Calculations on ZrTiSnO₆ (P4₂nm, tetragonal) with r²SCAN yield a highest polar LO phonon frequency of 761 cm-1.
Calculations on Ca2B2O5 (P212121) with r²SCAN yield a phonon frequency ω of the mode with the highest Raman intensity of 824 cm-1, an integrated intensity of the strongest Raman line as a percentage of the total of 17, a scattering efficiency of the most intense Raman band of 13 ×10⁻⁹ per cm per sr, a summed Raman efficiency ΣS_i (all peaks) of 75 ×10⁻⁹ per cm per sr and an average electronic contribution to the dielectric constant of 2.77.
Calculations on a defect pair of a vacant oxygen site and a nitrogen atom occupying an oxygen lattice site (VO–NO) in alpha-quartz germanium(IV) oxide (P3₁21, trigonal) with HSE06 (remark: N_O–v_O(0) has rearranged away from the named sites) yield a pair binding energy (isolated defects minus complex) for (N_O-Va_O)⁰ formed from N_O⁰ + Va_O⁰ of 1.26 eV.
With r2SCAN+rVV10, we obtain for F-43m BeTe(110) on I4/mmm Ba2ZnN2(101), fit 3 a work of separation of 0.336 J/m², a minimum interfacial distance of 3.64 Å and an interface dipole barrier of 2.02 eV.
Calculations on Rb₂CoMnCl₆ (R3̄m, rhombohedral) with r2SCAN+U yield a formation enthalpy of -1.7 eV atom⁻¹.
With r2SCAN shifted to the HSE06 gap, we obtain for RbK₂GdV₂O₈ (P3̄m1, trigonal) an optical absorption edge at 1 μm⁻¹ (direct transitions only) of 5.06 eV, a calculated optical absorption onset relative to Eg of 0.12 eV, an optical absorption edge at 10 μm⁻¹ (direct transitions only) of 5.33 eV, a direct absorption coefficient at 589 nm of 0.00 per μm and an ideal solar cell efficiency for a 0.5 μm thick absorber with direct absorption only of 0.0 %.
Calculations on K2SrCd2S4 (C2/m) with r2SCAN+rVV10 yield an energy above the convex hull of 32 meV/atom, an atomisation energy per atom of 3.45 eV atom⁻¹ and a ρ of 3.56 g/cm3.
With HSE06, we obtain for Sr2CoHfO6 (Fm-3m) a maximum absolute site-projected moment within Co spheres of 0.98 μB.
Calculations on CuSc₅Se₈ (F4̄3m, cubic) with r²SCAN yield a K0 of 67 GPa.
With r²SCAN, we obtain for Sr₂TiO(AsO₄)₂ (Cc, monoclinic) a me* (2° from [101]) of 2.0 m_e and a me* (7° from [101̄]) of 7.0 m_e.
Calculations on the (110) face of Ca₂NiN₂ (I4/mmm, tetragonal) (Ca₂NiN₂-terminated, with Ca₂NiN₂ beneath) with r²SCAN yield a shift of the outer N atoms toward the vacuum, relative to the slab midplane of -0.05 Å, a shift of the outer Ca atoms toward the vacuum, relative to the slab midplane of -0.05 Å and a shift of the outer Ni atoms toward the vacuum, relative to the slab midplane of 0.04 Å.
With r2SCAN+rVV10, we obtain for C₁₇H₁₄FIO₂S (P1̄, triclinic) an electron effective mass along a direction 8° from [100] of 11 m_e, a me* (20° from [11̄0]) of 16 m_e and an electron mass 12° off the ab-plane normal of 34 m_e.